First-principles data

LiFeTi₂O₆ (space group R3, No. 146) by r2SCAN+U -> magnetic moment 0.00 μB per formula unit
Zr7Sn (space group P-6m2) by r²SCAN -> total spin moment 0.00 μB per formula unit